DFT results

Formula; Symmetry; Functional; Fermi-level density of states [per eV per atom]
BaAg2Al2; I4/mmm; r2SCAN meta-GGA; 0.53